{"formula": "trigonal Cd2HgSSe2", "sg": "P3m1", "xc": "DFT (PBEsol)", "unit cell volume (Z = 1) [Å³]": 163.1, "volume per atom [Å³]": 27.18}